Formula	Symmetry	Method	Result
SnCrS3	R-3	r²SCAN+rVV10	cell volume (hexagonal axes) 1257 Å³; number of formula units Z 12
ScZr2N	P6_3/mmc	SevenNet-0 (machine-learned potential)	cell volume 150.6 Å³; number of atoms in the cell 8
Al2NP	P-4m2	DFT (r2SCAN)	cell volume (8 atoms) 117.3 Å³
zinc-blende ZnS	F-43m	SevenNet-l3i5 (machine-learned potential)	cell volume (Z = 4) 161.9 Å³; volume per atom 20.24 Å³